{"formula": "Hf2ZrSnS7Te", "sg": "Cm", "case": "1 + 1 superlattice", "xc": "r2SCAN+D3(BJ)", "mean Zr–neighbor distance (6 nearest neighbors) [Å]": 2.571, "mean Sn–neighbor distance (6 nearest neighbors) [Å]": 2.644}